Computed values

Calculations on W2SiN [P4/mmm] with DFT-PBEsol yield a conventional cell volume of 51.07 Å³ and a number of formula units Z of 1.